DFT results

rhombohedral NaSn$_{2}$As$_{2}$ (space group R-3m, #166)
functional: r²SCAN+rVV10
visible light transmittance of a 10 nm film: 30 %
width of the photon-energy range with hyperbolic dispersion: 0.06 eV
avg. Im ε$_{inter}$ for λ from 800 to 2500 nm: 7.8

monoclinic YCo$_{3}$NiSn (space group P2/m, #10)
functional: PET-OMat-S (machine-learned potential)
bulk modulus B: 113 GPa

La2NiC4 (space group Ibam)
functional: r2SCAN
interband ε$_{2}$ at 0.5 eV: 31
interband ε$_{2}$ at 0.75 eV: 22
interband ε$_{2}$ at 1 eV: 19
interband ε$_{2}$ at 1.25 eV: 18
interband ε$_{2}$ at 1.5 eV: 9.9
interband ε$_{2}$ at 2 eV: 12

orthorhombic FeIrO$_{4}$ (space group Cmmm, #65)
functional: r²SCAN+U
elastic shear modulus: 98 GPa
modulus of elasticity: 257 GPa

monoclinic Cs$_{2}$PaCl$_{2}$F$_{4}$ (space group C2/m, #12)
functional: r²SCAN+rVV10
atomic volume: 26 A^3/atom

cubic Ti$_{4}$Tc$_{2}$O (space group Fd-3m, #227), partner: Mg(0001)
functional: r²SCAN+rVV10
W$_{ad}$ on Mg(0001) (r²SCAN+rVV10): 3.08 J/m^2

orthorhombic PbCuScSe$_{3}$ (space group Cmcm, #63)
functional: r²SCAN shifted to the HSE06 gap with spin–orbit coupling
calculated blueshift of the absorption onset from the bandgap: 0.58 eV
optical absorption edge at 10 μm⁻¹ (direct transitions only): 2.16 eV
direct-transition absorption coefficient α(589 nm): 6.8 per μm
photovoltaic efficiency limit of a 0.5 μm film from direct optical transitions: 16.3 %

rhombohedral Y$_{8}$SiBi$_{3}$Te$_{4}$ (space group R-3m, #166)
functional: r²SCAN+rVV10
avg. Im ε$_{inter}$ for λ from 800 to 2500 nm: 2.4

BaTiRuO6 (space group P312)
functional: r2SCAN
minimum Ru–O interatomic distance: 1.91 Å
minimum Ti–O interatomic distance: 1.95 Å
minimum Ba–O interatomic distance: 2.71 Å

tetragonal Ni$_{3}$AuZn$_{2}$ (space group P4/mmm, #123)
functional: r2SCAN
unscreened intraband plasma energy: 5.41 eV
lowest bare plasma energy over all polarisations: 5.27 eV
lowest plasmon energy ħω_pl: 11.97 eV
plasmonic quality factor −ε$_{1}$/ε$_{2}$ at 633 nm: 0.59
α$_{s}$ (opaque sample): 36 %
visible light transmittance of a 10 nm film: 34 %

amorphous Ge31In18S41Te10
functional: r²SCAN with HSE06's shift
remark: a learned potential made the glass
index of refraction at 1550 nm: 3.698

monoclinic Ca(NH$_{3}$)(H$_{5}$BN)$_{2}$ (space group P2$_{1}$/c, #14)
functional: r²SCAN and r²SCAN+rVV10
static dielectric constant: 6

monoclinic EuGe$_{2}$VO$_{7}$ (space group C2, #5)
functional: r²SCAN+U
ρλ along the worst axis: 544 ×10⁻¹⁶ Ω m²
spin polarization of the current: 100 %

monoclinic BiCo$_{2}$BP$_{2}$O$_{10}$ (space group P2$_{1}$/m, #11)
functional: r²SCAN+U
net spin moment: 0.0 μB per atom

tetragonal FePdMn$_{2}$N (space group P4/mmm, #123)
functional: PET-OMat-S (machine-learned potential)
atomic volume: 12 A^3/atom

Sr4Mg4SnGe3 (space group Pm)
functional: r2SCAN
density: 4.064 g/cm^3
mean nearest-neighbor separation: 2.990 Å
lattice parameter a: 7.935 Å
b: 4.672 Å
cell parameter along the c axis: 8.645 Å
β (conventional cell): 90.37 °

Rb3DySc2Te6 (space group C2/m)
functional: r²SCAN+rVV10
Te 5p PDOS per atom integrated over occupied states: 4.9
centroid of the occupied Te 5p PDOS (E$_{VBM}$ = 0): -1.93 eV

cubic TaMnRhGa (space group F-43m, #216)
functional: r2SCAN
VB1–VB2 splitting: 0.00 eV

tetragonal Ba$_{2}$Ca$_{3}$Bi$_{2}$O$_{2}$ (space group P-4m2, #115)
functional: HISS+SOC
CBM effective mass: 0.18 mₑ

tetragonal Pd$_{2}$SbO$_{6}$ (space group P4$_{2}$/mnm, #136)
functional: r2SCAN
optical reflectivity R at 450 nm: 32 %
optical reflectivity R at 550 nm: 24 %
optical reflectivity R at 633 nm: 19 %
optical reflectivity R at 650 nm: 20 %

triclinic K$_{4}$HfSb$_{2}$F$_{14}$ (space group P-1, #2)
functional: r2SCAN
magnitude of C$_{Q}$(Sb): 445 MHz
maximum antimony nuclear quadrupole resonance (NQR) frequency: 130 MHz

bulk 2H-tungsten disulfide, $\mathrm{Co_{i}}$ diffusion, 1+ charge state, unpaired electrons: 2
functional: HSE06
migration barrier within the (0 0 1) plane: 0.54 eV

cubic Na$_{2}$Mg$_{2}$F$_{7}$ (space group Fd-3m, #227)
functional: r2SCAN
atomic volume: 12 A^3/atom

trigonal Mg$_{2}$B(0001) (space group P-3m1, #164), terminated by Mg over Mg, Mg and 2 B
functional: r2SCAN
electron work function: 3.9 eV